Calculated properties

r2SCAN run on hexagonal Sn2In3CuCa3 in P-62m (remark: metallic, and in good metals electrons carry most of the heat) finished: bulk-to-shear modulus ratio = 1.54, longitudinal speed of sound = 4.09 km s⁻¹, v_t = 2.41 km s⁻¹, mean sound velocity v_m = 2.67 km s⁻¹, characteristic Debye temperature Θ = 271 K, κ_L,min = 0.58 W/m-K
r2SCAN run on orthorhombic CoNbAs in Pnma finished: shear elastic modulus = 96.9 GPa, Young's modulus E = 253 GPa, Poisson ratio (ν) = 0.30, calculated density = 9.01 g/cm³, incompressibility K = 213 GPa, universal anisotropy index A^U = 0.21
r2SCAN run on HfTiCSb in P-6m2 finished: L* (CIELAB colour) = 78, colour parameter a* = -1, b* = 14, chroma in the CIE L*a*b* colour space = 14
r2SCAN run on monoclinic Nd4La4O7S4 in Cm, (010) surface finished: surface energy = 0.89 J/m²
r²SCAN with HSE06 band edges run on low-temperature monoclinic BaBiO3 in P21/c, Bi vacancy, site 2d at 0.5 0 0.5 (remark: further charges may be stable) finished: (3+/+) transition level above the valence band = 0.44 eV, (3+/+) transition level below the conduction band = 0.26 eV, (+/0) donor level above the valence band = 0.70 eV, (+/0) donor level below the conduction band = 0.00 eV
r²SCAN+rVV10 run on TiPtSe2Te2 in Cm finished: cell volume per atom = 24.4 Å3/atom
r2SCAN run on orthorhombic PtMg6O8 in Cmcm, (130) surface finished: surface energy = 1.49 J/m²
r²SCAN+rVV10 run on monoclinic ordered BaTe0.25Se0.25S0.5 in P2/m, temperature: 300 K finished: 50% quantile of the κ_L-weighted phonon frequency distribution for a 100 nm grain size = 49 cm^-1, 90% quantile of the κ_L-weighted phonon frequency distribution for a 100 nm grain size = 93 cm^-1
r2SCAN run on orthorhombic PuCe3O8 in Cmmm finished: site magnetic moment (max.) = 3.58 Bohr magnetons, spontaneous magnetization = 0.29 T, E(lowest non-FM order) − E(FM) = 1 meV per magnetic atom
HSE12s run on tetragonal SnZn2SrSi in I4mm finished: electronic DOS in a window of about ±0.2 eV centered on the Fermi energy = 0.190 states/eV per atom
r²SCAN+U run on cubic NiLi6Br8 in Fm-3m finished: m_e* = 4.10 m_0
r2SCAN run on Ba2PtH6 in Cmce finished: root-mean-square displacement of barium atoms along a at 298 K = 0.108 angstrom, r.m.s. amplitude of vibration of barium parallel to the b axis at 298 K = 0.104 angstrom, root mean square atomic displacement (Ba, ∥ c, 298 K) = 0.104 angstrom, root-mean-square displacement of platinum atoms along a at 298 K = 0.113 angstrom, r.m.s. amplitude of vibration of platinum parallel to the b axis at 298 K = 0.116 angstrom, root mean square atomic displacement (Pt, ∥ c, 298 K) = 0.116 angstrom
r²SCAN+U run on monoclinic MnCl2F in C2/m finished: maximum local spin magnetic moment μ_spin within a sphere = 3.47 Bohr magnetons
r²SCAN+rVV10 run on C22H15ClN2 in P-1 finished: chlorine 3p occupation number per atom = 5.1, centroid of the occupied Cl 3p PDOS (E_VBM = 0) = -3.76 eV
r2SCAN run on rhombohedral Fe5Mn3 in R32 finished: electronic DOS in a window of about ±0.4 eV centered on the Fermi energy = 0.774 states/eV per atom, spin polarization near the Fermi level = -55.61 %, Γ-point frequency of the computational cell's topmost phonon branch = 370.9 cm^-1, largest single-site spin moment (m_max) = 3.506 Bohr magnetons
HSE06 run on KNaMoF6 in P-31c finished: theoretical smallest direct band-gap energy E_g,dir = 2.28 eV